Computed values

Q: What does r²SCANh give for Mg₈Zn₇GeSi₁₆As₃₂ (#82)?
A: The unit-cell volume is 2884 Å³ and the number of formula units Z is 2.

Task: estimate the r²SCAN+rVV10 result for Dy₂CuGe₄O₁₂ (#2).
Answer: unit cell volume 246.6 Å³, number of atoms in the cell 19 and volume per atom 12.98 Å³

Task: estimate the rev-vdW-DF2 result for Sn₃Pb₃C₄Ge₂ (#156).
Answer: cell volume (Z = 1) 260.8 Å³ and volume per atom 21.73 Å³

Task: estimate the SevenNet-0 (machine-learned potential) result for Cu₂GeSeTe₂ (#36).
Answer: volume of the unit cell (24 atoms) 618.3 Å³